First-principles data

Ca₇Pd₃ (P6₃mc) by r2SCAN meta-GGA => interband part of Im ε(ω) at a photon energy of 3 eV 4.1, interband part of Im ε(ω) at a photon energy of 5 eV 2.4
PtSnSe₄ (P3̄m1) by HSE06+D3 => calculated band gap 0.07 eV
Hf₃TiO₈ (P1̄), substitutional Cr on the Hf site, 2i site at (0.22, 0.79, 0.77) by r2SCAN with HSE06 band edges => ZPL of the conduction-band-to-defect transition (initial charge state 0) 2.58 eV, Franck–Condon shift for electron capture at charge 0 1.05 eV, mean energy of the phonons coupled to electron capture by a center of charge 0 73 meV, lower bound on the electron–phonon coupling strength (Huang–Rhys S) for electron capture at defect charge 0 14.4, classical electron capture barrier ΔE_b (initial charge 0) 0.56 eV, luminescence peak if a centre of charge 0 captures an electron radiatively 1.53 eV
BaVF4 (Cmcm) by r2SCAN+U => avg. spin mag. moment per V (own + induced) 3 Bohr magnetons
ZnBe₂Se₃ (P3m1) by r2SCAN meta-GGA => ion-clamped dielectric constant (r²SCAN) 5.83
orthorhombic perovskite lanthanum indate by r2SCAN meta-GGA => EFG V_zz (La) -13.8 ×10²¹ V/m², La-site field-gradient asymmetry parameter 0.28, unsigned quadrupole coupling constant (QCC) of La 68.6 MHz, highest ν_NQR(La) 14.6 MHz, EFG V_zz (In) 2.06 ×10²¹ V/m², In-site field-gradient asymmetry parameter 0.82
Li₂Sn(OH)₆·2H₂O (P2₁/c) by r2SCAN+rVV10 => net magnetization 0.00 μ_B/atom
rubidium iron molybdate (RbFeMo₂O₈) (P3̄) by r2SCAN+U => electron effective mass for density of states calculations 7.3 m_e, effective density of states in the conduction band at 300 K 4.9e+20 cm^-3, separation between the lowest conduction band and the next one of the same spin 0.07 eV, hole effective mass 7.4 m_e, m_h* (DOS) 12 m_e, valence-band effective DOS at 300 K 1e+21 cm^-3
Cu7Co6ScO14 (R-3) by r2SCAN+U => G-modulus 67 GPa, Young's modulus of elasticity 180 GPa
La2Ir2CuSi3 (Amm2) by r2SCAN meta-GGA => EFG V_zz (Cu) 9.67 ×10²¹ V/m², Cu-site field-gradient asymmetry parameter 0.14, unsigned quadrupole coupling constant (QCC) of Cu 51.4 MHz, highest ν_NQR(Cu) 25.8 MHz
Cu₂BS₃ (Cc) by r2SCAN meta-GGA => square root of the per-axis mean-square displacement (MSD) of Cu at 0 K 0.047 Å, square root of the per-axis mean-square displacement (MSD) of B at 0 K 0.059 Å, square root of the per-axis mean-square displacement (MSD) of S at 0 K 0.046 Å
ZnHgSi₂P₄ (I4̄) by SOGGA11 (remark: doubtful) => electron band mass 0.32 m_e
Cu₂Au₇Al₂ (Immm) by r2SCAN meta-GGA => interband part of Im ε(ω) at a photon energy of 3 eV 10, interband part of Im ε(ω) at a photon energy of 5 eV 4.8
BaHfS3 (C2/m) by HSE06 hybrid DFT => calculated min. direct gap 1.299 eV, hole effective mass (harmonic mean over directions) 0.543 m_e
AuSb2As (Pmm2) by r2SCAN meta-GGA => average net Bader charge per Au atom -0.54 e, average net Bader charge per Sb atom 0.51 e, average net Bader charge per As atom -0.48 e
Mg₆Se₅S (C2/m) by G0W0 with spin-orbit coupling => calculated band gap 3.53 eV